formula; space group; case; functional; remark; result
Tl3TiF6; Immm; -; r2SCAN+U shifted to the HSE06 gap; -; "computed onset above band gap 3.34 eV; onset of direct absorption at 10 per μm 5.43 eV; direct absorption at 589 nm 0.15 per μm; efficiency of an ideal solar cell 0.5 μm thick by direct absorption 9.3 %"
Cu4Zr3P2; P-62m; -; r²SCAN; -; states at the Fermi level 0.37 per eV per atom
BiSnGa2; P2_1/m; -; r2SCAN+rVV10; -; resistivity times mean free path along worst axis 11.7 ×10⁻¹⁶ Ω m²
Ag3SiP7; P2_1/m; -; HSE; -; "computed least direct gap 1.02 eV; computed band gap with spin-orbit coupling 0.96 eV"
AuMn3N; P-4m2; under biaxial strain of -1.5% in the (110) plane; PBEsol+DMFT; -; "largest lasting moment of a d shell in the paramagnet 3.553 μB; largest instantaneous moment of a d shell 3.717 μB"
Fr2ScBr5; P4/mmm; -; r2SCAN+rVV10 shifted to the HSE06 gap; -; "refractive index at 589 nm (across c) 1.82; refractive index at 589 nm (along c) 1.81"
ordered Ba0.5Sr0.5Ga; P4/mmm; -; r²SCAN; -; "mean Bader charge (Ba) 1.12 e; mean Bader charge (Sr) 1.26 e; mean Bader charge (Ga) -1.19 e"
AlCuNi; Imma; -; EAM (force field); "doubtful: it relaxed to a cell whose proportions differ from the given one's by over 8%; without LO-TO splitting"; highest zone-center phonon frequency 481 cm⁻¹
Al5Pd3La2; Ibam; -; r²SCAN; -; "interband ε2 (0.5 eV) 83; interband ε2 (0.75 eV) 61; interband ε2 (1 eV) 41; interband ε2 (1.25 eV) 26; interband ε2 (1.5 eV) 21; interband ε2 (2 eV) 14"
Au6Ag; R-3; -; r²SCAN; elastically unstable; elastic constant (C15) 22.9 GPa
Sn3Ba4O10; Cmce; -; r2SCAN + spin-orbit coupling; -; "valence spin splitting 0.00 meV; valence spin splitting coefficient α 0.00 eV Å; conduction spin splitting 0.00 meV; conduction spin splitting coefficient α 0.00 eV Å"
Cd2MnTe3; P3m1; -; r2SCAN+rVV10; -; net magnetic moment 0.0 μB per atom
ordered ZnS0.25Se0.75; P3m1; 6 GPa; DD-RSH-CAM; -; computed band gap 3.4 eV
CrV3Sb2P6O24; P1; -; r2SCAN+U; -; "effective density of valence states at 300 K 4.1e+20 per cm³; distance to the next valence band of its spin 0.02 eV; distance to the valence top of the other spin 0.09 eV"
BaFeSe2O8; P-1; -; r2SCAN+U; -; "bulk over shear modulus 1.87; longitudinal sound speed 4.37 km/s; transverse sound speed 2.44 km/s; mean sound speed 2.72 km/s; Debye temperature 336 K; minimum lattice thermal conductivity 0.89 W/(m K)"
Ir3CoLa2Si4; P-4m2; -; r²SCAN; -; "field gradient Vzz (La) 5.84 ×10²¹ V/m²; field gradient's asymmetry (La) 0.34; quadrupole coupling size (La) 29.1 MHz; highest NQR line (La) 6.16 MHz; field gradient Vzz (Co) -1.81 ×10²¹ V/m²; field gradient's asymmetry (Co) 0.00"
BiP5; P-1; -; r2SCAN+rVV10; -; volume 22 Å³ per atom
V9O21(PO4); I-4; -; r²SCAN; -; formation energy -2.4 eV per atom
In2Cs3Cl9; R-3c; neutral In vacancy (V_In), In-rich; r2SCAN+rVV10; -; "unrelaxed formation energy 9.00 eV; change of net moment 1 μB"
UAg3O4; I4/mmm; -; GGA-PBEsol; -; "density 9.026 g/cm³; mean distance to the nearest neighbour 2.203 Å; lattice constant a 4.557 Å; lattice constant c 11.09 Å; mean distance from the Ag site to its 6 nearest neighbours 2.551 Å"
Al5SiS4; I4/m; at 4 GPa; HSEsol; -; computed band gap 0.0 eV
AlZnON; Pca2_1; electrons as charge carriers; HSE06 + spin-orbit coupling; -; "Seebeck coefficient at 600 K (doping 1e+18 per cm³) -435 μV/K; Seebeck coefficient at 600 K (doping 1e+19 per cm³) -242 μV/K; Seebeck coefficient at 600 K (doping 1e+20 per cm³) -87 μV/K"
AmNp2O6; P-3m1; -; r2SCAN+U; -; "plasma frequency 1.29 eV; rms Fermi velocity 1.89 ×10⁵ m/s; resistivity times mean free path 57.7 ×10⁻¹⁶ Ω m²; lowest plasma frequency 0.46 eV; highest plasma frequency 1.54 eV; resistivity times mean free path along best axis 40.5 ×10⁻¹⁶ Ω m²"
PbAg2Cs3Br9; P-3m1; -; r2SCAN+rVV10; -; "mean Bader basin volume (Cs) 39.2 Å³; mean Bader basin volume (Ag) 17.4 Å³; mean Bader basin volume (Pb) 21.5 Å³; mean Bader basin volume (Br) 36.5 Å³"